Simulation summary

[r2SCAN] ScTe (P63/mmc), -1% biaxial strain in the (0001) plane: strain component in the direction normal to (0001) = 1.064 %
[HSE06+D3] ZrSnPtSe6 (P3m1, trigonal), biaxially strained by +2% in the (0001) plane: strain component in the direction normal to (0001) = -2.031 %
[r2SCAN] MnGeO3 ilmenite, biaxially strained by -1% in the (0001) plane: strain component in the direction normal to (0001) = 0.834 %
[r2SCAN] BaPdCuGa (R3m), -3% biaxial strain in the (0001) plane: strain component in the direction normal to (0001) = 2.242 %
[PBEsol] Fe3Ni5 (R-3m, rhombohedral), biaxially strained by -1.6% in the (0001) plane: strain component in the direction normal to (0001) = 0.808 %
[r2SCAN] Hf2ZnN (R-3m, rhombohedral), biaxially strained by -2.4% in the (0001) plane: strain component in the direction normal to (0001) = 2.096 %
[r2SCAN] GaAl2BP4 (R3m, rhombohedral), biaxially strained by +2.4% in the (0001) plane: strain component in the direction normal to (0001) = -1.011 %
[r2SCAN] InGa4Al2Sb7 (R3m, rhombohedral), biaxially strained by -1.5% in the (0001) plane: strain component in the direction normal to (0001) = 0.757 %